Calculated properties

Crystal & Symmetry & Functional & Remark & Result \\
\hline
CrPtF6 & P-1 & SevenNet-0 (machine-learned potential) & doubtful & cell volume V 104.7 Å³; number of formula units Z 1 \\
KHSeO3 & P-1 & LDA & - & cell volume V (Z = 2) 154.7 Å³ \\